Compound; Symmetry; System; Method; Result
ZrNb3O8; Cm; on the lattice of ZrTi3O8; DFT-PBE; mean nearest-neighbour (NN) spacing 1.922 angstrom
YB6; Pm-3m; (111) surface, 11.8 Å film; DFT-PBE; "mean nearest-neighbour (NN) spacing 1.805 angstrom; extent of the slab's atomic coordinates along the surface normal 10.16 angstrom; minimum nearest-neighbour distance 1.612 angstrom"
titanium iridium oxide TiIrO4; Cmmm; (100) slab, 12.8 Å film; DFT-PBEsol; "mean nearest-neighbour (NN) spacing 1.921 angstrom; extent of the slab's atomic coordinates along the surface normal 12.08 angstrom; minimum nearest-neighbour distance 1.847 angstrom"
D022 TiAl3; I4/mmm; +2% uniaxial strain along [110], other dimensions held; DFT-PBEsol; "mean nearest-neighbour (NN) spacing 2.699 angstrom; shortest Al–neighbor distance in the first coordination shell 2.699 angstrom; maximum first-shell bond length around aluminum 2.878 angstrom"
CuSbS2(100); Pnma; 15.0 Å film; DFT-PBEsol; "mean nearest-neighbour (NN) spacing 2.329 angstrom; extent of the slab's atomic coordinates along the surface normal 13.80 angstrom; minimum nearest-neighbour distance 2.175 angstrom"
SrS; Fm-3m; on the lattice of CaS; DFT-PBEsol; "mean nearest-neighbour (NN) spacing 2.821 angstrom; Sr-site bond length averaged over the 6 nearest neighbours 2.821 angstrom"
vanadium tantalum niobium carbide VTaNbC3; I4mm; on the lattice of TiTaNbC3; DFT-PBEsol; "mean nearest-neighbour (NN) spacing 2.141 angstrom; V-site bond length averaged over the 6 nearest neighbours 2.189 angstrom"
Ti-Au-Al compound TiAu2Al; Fm-3m; on the lattice of ScAu2Al; DFT-PBEsol; "mean nearest-neighbour (NN) spacing 2.818 angstrom; Ti-site bond length averaged over the 8 nearest neighbours 2.818 angstrom"
TiSi2C3; I-4m2; +3% biaxial strain in the (001) plane, other dimensions held; DFT-PBEsol; "mean nearest-neighbour (NN) spacing 1.954 angstrom; shortest Si–neighbor distance in the first coordination shell 1.930 angstrom; maximum first-shell bond length around silicon 1.954 angstrom"
lithium indium sulfide LiInS2; Pna21; +0.75% shear strain between [100] and [010]; DFT-PBE; "mean nearest-neighbour (NN) spacing 2.465 angstrom; shortest S–neighbor distance in the first coordination shell 2.453 angstrom; maximum first-shell bond length around sulfur 2.502 angstrom"
Pd-Sn compound Pd3Sn; Pm-3m; on the lattice of Ni3Sn; DFT-PBEsol; "mean nearest-neighbour (NN) spacing 2.600 angstrom; Pd-site bond length averaged over the 12 nearest neighbours 2.600 angstrom"
gallium niobium carbide GaNbC2; P63mc; +3% biaxial strain in the (11-20) plane, other dimensions held; DFT-PBEsol; "mean nearest-neighbour (NN) spacing 2.046 angstrom; shortest Ga–neighbor distance in the first coordination shell 2.100 angstrom; maximum first-shell bond length around gallium 2.176 angstrom"